Calculated properties

With PBEsol, we obtain for Y$_{4}$CoTe$_{3}$ (space group Cmmm) a unit cell volume (Z = 2) of 427.8 Å³.

Calculations on SrGaF$_{5}$ (space group P2$_{1}$2$_{1}$2$_{1}$) with r2SCAN yield a unit cell volume of 367.4 Å³, a number of formula units Z of 4 and a volume per atom of 13.12 Å³.

Calculations on zinc(II) oxide (ZnO) (space group R3m) with Tersoff (force field) yield a unit cell volume (hexagonal axes) of 212.3 Å³, a number of formula units Z of 9 and a volume per atom of 11.79 Å³.

Calculations on Si$_{3}$P$_{4}$ (space group P6$_{3}$/m) with PBEsol yield a unit cell volume (Z = 2) of 297.3 Å³.

Calculations on KBiSeTe (space group R3m) with HSEsol yield a unit cell volume (hexagonal axes, Z = 3) of 390.7 Å³.

Calculations on SrPt$_{3}$Ag$_{2}$ (space group P6/mmm) with r2SCAN yield a unit cell volume (6 atoms) of 117.1 Å³.

Calculations on ZrSiTe (space group P4/nmm) with r2SCAN+rVV10 yield a unit cell volume (6 atoms) of 134.0 Å³.

Calculations on Al$_{4}$PAsSb$_{2}$ (space group Pm) with PBE yield a unit cell volume of 207.2 Å³, a number of formula units Z of 1 and a volume per atom of 25.89 Å³.

Calculations on RuNiGeSi (space group Pmn21) with PBEsol yield a unit cell volume of 106.1 Å³ and a number of atoms in the cell of 8.

Calculations on Ba2TbInSe5 (space group Cmc21) with r2SCAN+rVV10 yield a unit cell volume (36 atoms) of 1071 Å³.

Calculations on Al$_{3}$Ta$_{3}$N$_{8}$ (space group P$\bar{6}$) with LDA yield a unit cell volume (14 atoms) of 191.5 Å³.

Calculations on CdAg$_{2}$ZrS$_{4}$ (space group I$\bar{4}$) with r2SCAN yield a unit cell volume of 394.8 Å³ and a number of formula units Z of 2.

Calculations on LuSi$_{3}$ (space group Cmcm) with r2SCAN+rVV10 yield a unit cell volume of 282.6 Å³, a number of atoms in the cell of 16 and a volume per atom of 17.66 Å³.

With HSE06, we obtain for MoWAl (space group Cmcm) a unit cell volume (12 atoms) of 183.8 Å³.

With r2SCAN+rVV10, we obtain for C$_{6}$H$_{18}$F$_{4}$O$_{2}$P$_{2}$Si (space group P2$_{1}$/c) a unit cell volume (Z = 2) of 578.8 Å³ and a volume per atom of 8.770 Å³.

With r2SCAN, we obtain for Na$_{6}$CdSn$_{2}$ (space group C2/m) a unit cell volume (18 atoms) of 519.8 Å³.